Computed values

Within r2SCAN meta-GGA, Ba2OsIr3B4 (P-4m2) is found to have a density of 10.05 g/cm³, an energy above the convex hull of competing phases of 2 meV/atom, an E_coh per atom of 6.35 eV/atom and a total DOS at the Fermi energy of 0.31 per eV per atom.
Within DFT (PBEsol), lanthanum oxytelluride (La2O2Te) (P-3m1) is found to have a density of 6.652 g/cm³, a mean distance to the closest neighbouring atom of 2.552 Å, a lattice parameter a of 4.099 Å, a unit-cell parameter c of 7.503 Å and an average La-site bond length (4 nearest neighbors) of 2.425 Å.
Zn3O2Te (P1) (no spin) was studied in r2SCAN+rVV10, where its density equals 5.75 g/cm³ and its E_coh per atom equals 3.44 eV/atom.
Within DFT (PBEsol), Ba2AlVO6 (Fm-3m) is found to have a density of 6.358 g/cm³, a mean distance to the closest neighbouring atom of 2.085 Å, a lattice parameter a of 7.767 Å and an average Ba-site bond length (12 nearest neighbors) of 2.746 Å.
Ba6Au3Sb2As (C2/m) (C2/m order) was studied in HSE06 hybrid DFT, where its density equals 7.018 g/cm³, its mean distance to the closest neighbouring atom equals 3.480 Å, its lattice parameter a equals 10.01 Å, its lattice parameter b equals 17.35 Å, its unit-cell parameter c equals 10.01 Å and its β (conventional cell) equals 109.5 °.
Within r2SCAN meta-GGA, melt-quenched amorphous Co71P18Y11 (remark: a learned potential made the glass) is found to have a density of 7.342 g/cm³ and a formation energy per atom (E_form) of -0.261 eV/atom.
ThMn2GaSi (I4mm) was studied in r2SCAN meta-GGA, where its density equals 7.91 g/cm³, its energy above the convex hull of competing phases equals 22 meV/atom, its E_coh per atom equals 4.51 eV/atom and its total DOS at the Fermi energy equals 0.51 per eV per atom.
Within r2SCAN meta-GGA, AgPd (P3m1) is found to have a density of 11.13 g/cm³, a mean distance to the closest neighbouring atom of 2.804 Å, a lattice parameter a of 2.820 Å, a unit-cell parameter c of 9.283 Å and an average Ag-site bond length (12 nearest neighbors) of 2.843 Å.